## CaLaFeVO6 [Pc]
r2SCAN+U results
bulk modulus B_0: 183 GPa